When trigonal GeSn$_{6}$C [No. 156] (+2.4% (0001) biaxial strain, out-of-plane dimension fixed) is calculated with DFT-r2SCAN (remark: without LO-TO splitting), the highest zone-center phonon frequency is 506 cm-1. When the (010) surface of ScZr2Au6 [C2/m] (23.0 Å film) is calculated with r²SCAN+SOC, the density of states within about 0.2 eV of the Fermi level is 0.433 states/eV per atom.